Calculated properties

* BaHf$_2$O$_6$Sr (R3m): SevenNet-0 (machine-learned potential) unit cell volume (hexagonal axes) 435.8 Å³, number of formula units Z 3
* B$_4$N$_3$P (Amm2): GFN1-xTB (tight binding) unit cell volume 324.7 Å³, number of atoms in the cell 32, volume per atom 10.15 Å³
* pyrite-type MnTe$_2$: r²SCAN+rVV10 unit cell volume (Z = 4) 328.2 Å³
* ScGe (Pnma): r2SCAN meta-GGA unit cell volume (Z = 4) 152.3 Å³, volume per atom 19.04 Å³
* NiP (P2$_1$/c): DFT (PBE) unit cell volume (Z = 4) 106.1 Å³
* marcasite-type FeSe2 (Pnnm): OFR2 unit cell volume (6 atoms) 96.96 Å³, volume per atom 16.16 Å³
* As$_3$CaMoO$_{12}$Ti (R3c): r²SCAN+U unit cell volume (hexagonal axes) 1581 Å³, number of atoms in the cell 108
* CaIn$_2$O$_4$ (Fd-3m): r2SCAN meta-GGA unit cell volume 799.1 Å³, number of atoms in the cell 56, volume per atom 14.27 Å³
* O$_6$Os$_2$Pb (Cmmm): r2SCAN meta-GGA unit cell volume (18 atoms) 242.6 Å³
* Au$_3$BaLa (Cmcm): r2SCAN meta-GGA unit cell volume (20 atoms) 566.8 Å³
* ZrS2 (R-3m): r²SCAN+D3(BJ)+SOC unit cell volume (hexagonal axes) 209.5 Å³, number of formula units Z 3, volume per atom 23.27 Å³
* TiNbSi4 (Amm2): PET-OMat-S (machine-learned potential) unit cell volume (12 atoms) 176.7 Å³
* EuPtGaSn (Cmc21): r2SCAN meta-GGA unit cell volume (16 atoms) 351.4 Å³
* AuNiTe (I4/mmm): r²SCAN+rVV10 unit cell volume 227.9 Å³, number of formula units Z 4
* Cu$_3$Ni$_2$Zr (P6/mmm): vdW-DF2 unit cell volume 87.46 Å³, number of atoms in the cell 6
* CoIn (C2/m): DFT (PBEsol) unit cell volume 258.3 Å³, number of formula units Z 8
* HfZrO4 (Pc): DFT (PBE) unit cell volume 137.1 Å³, number of atoms in the cell 12, volume per atom 11.43 Å³
* HfS$_8$Sn$_2$Ti (C2/m): DFT (PBEsol) unit cell volume 527.8 Å³, number of formula units Z 2
* Ba$_3$FeN$_4$Ti (C2/m): r2SCAN meta-GGA unit cell volume 732.6 Å³, number of atoms in the cell 36
* RbSnF3 (P31c): DFT (PBEsol) unit cell volume 492.0 Å³, number of formula units Z 4
* GaSi$_7$Zr$_4$ (Imm2): r2SCAN meta-GGA unit cell volume (24 atoms) 405.4 Å³, volume per atom 16.89 Å³
* BiKOTe (P4/nmm): HSE06 hybrid DFT unit cell volume 200.7 Å³, number of atoms in the cell 8
* In$_2$N$_3$Sc (Cmc2$_1$): DFT (PBE) unit cell volume (24 atoms) 372.5 Å³
* Ga$_2$LiPd (Pm-3m): DFT (PBEsol) unit cell volume (16 atoms) 231.6 Å³